DFT results

Sc4Ir2In in C2/m | DFT-r2SCAN | cell volume V 280.3 Å³ | number of atoms in the cell 14 | volume per atom 20.02 Å³
pyrochlore La2Hf2O7 in Fd-3m | DFT-r2SCAN | cell volume V (88 atoms) 1251 Å³